tetragonal SrCu2GeS4 (I-42m, tetragonal); r2SCAN shifted to the HSE06 gap; index of refraction at 589 nm for light polarized perpendicular to the c-axis 2.81; real part of the refractive index for E ∥ c at 589 nm 2.54
triclinic C28H24N8O10Zn (P-1, triclinic); r2SCAN+rVV10 shifted to the HSE06 gap; refractive index (589 nm, 52° from c) 1.54; real part of the refractive index at 589 nm with the electric field 38° off the a axis 1.96; refractive index at 589 nm in a direction 27° from the b axis 2.26
rhombohedral strontium aluminum antimonide SrAl2Sb2 (R-3m, rhombohedral); r2SCAN+rVV10 shifted to the HSE06 gap; index of refraction at 589 nm for light polarized perpendicular to the c-axis 4.20; real part of the refractive index for E ∥ c at 589 nm 4.39
PON3H6 (P21/c); r2SCAN+rVV10 shifted to the HSE06 gap; real part of the refractive index at 589 nm with the electric field 37° off the a axis 1.57; n_b(589 nm) 1.61; refractive index (589 nm, 31° from c) 1.63